Simulation summary

Within DFT-r2SCAN, Mg4SiGeO8 (F-43m, #216) is found to have a cell volume of 541.4 Å³ and a number of formula units Z of 4.

CsAlSiO4 (P63) was studied in r2SCAN+rVV10, where its unit cell volume (14 atoms) equals 223.7 Å³ and its volume per atom equals 15.98 Å³.